DFT results

compound, symmetry, theory, result
TiNi4Si2, P42/mnm, r²SCAN, states at the Fermi level 0.66 per eV per atom
Sr2Cu3AlGe4, P-4m2, r²SCAN, resistivity rise at 300 K 0.36 % per K; resistivity at 77 K 3.7 μΩ cm; resistivity of 8nm wire along best of three axes at 300 K 32 μΩ cm; current weighted mean free path at 300 K 9.0 nm; Drude lifetime at 300 K 12 fs; electronic thermal conductivity by Wiedemann Franz at 300 K 35 W/(m K)
Pt5Zn3, Pbam, PET-OMAD-S (machine-learned potential), shear modulus (Hill average) 63.08 GPa; Young's modulus (Hill average) 171.6 GPa; Poisson's ratio (Hill average) 0.360; longitudinal speed of sound in a polycrystal 4.111 km/s; transverse speed of sound in a polycrystal 1.922 km/s; elastic Debye temperature 265.8 K
Mg2VO3, P-3m1, r²SCAN+U, magnetic moment 0.00 μB per atom